{"formula": "BaLa2ZnTe5", "sg": "I4/mcm", "case": "temperature: 900, bands: hse06, carriers: electrons, doping: 19", "xc": "AMSET without the carriers' screening of phonons (r2SCAN's bands fitted to HSE06's, with spin-orbit coupling)", "Seebeck coefficient with 10¹⁹ electrons per cm³ at 900 K by AMSET [μV/K]": -347, "peak power factor with electrons at 900 K by AMSET [μW/(cm K²)]": 3.4, "peak power factor with electrons at 900 K by AMSET along the best axis [μW/(cm K²)]": 5.2, "ratio of the best axis's peak power factor with electrons at 900 K by AMSET to the worst axis's at that doping": 602.6, "peak figure of merit with electrons at 900 K for an assumed lattice": 0.24}
{"formula": "CsBiUO6", "sg": "#74", "case": "temperature: 900, bands: hse06, carriers: electrons, doping: 19", "xc": "AMSET without the carriers' screening of phonons (r2SCAN's bands fitted to HSE06's, with spin-orbit coupling)", "Seebeck coefficient with 10¹⁹ electrons per cm³ at 900 K by AMSET [μV/K]": -466, "peak power factor with electrons at 900 K by AMSET [μW/(cm K²)]": 1.4, "peak power factor with electrons at 900 K by AMSET along the best axis [μW/(cm K²)]": 3.6, "ratio of the best axis's peak power factor with electrons at 900 K by AMSET to the worst axis's at that doping": 21.9, "peak figure of merit with electrons at 900 K for an assumed lattice": 0.12}
{"formula": "Ag2InGaTe4", "sg": "I-4", "xc": "AMSET without the carriers' screening of phonons (r2SCAN's bands fitted to HSE06's, with spin-orbit coupling)", "Seebeck coefficient with 10¹⁹ electrons per cm³ at 900 K by AMSET [μV/K]": -159, "rate at which polar phonons scatter electrons in the pure crystal at 900 K [per ps]": 44.9, "share of polar phonons in the pure crystal's scattering of electrons at 900 K [%]": 89, "conductivity with 10¹⁹ electrons per cm³ at 900 K by AMSET [S/cm]": 269}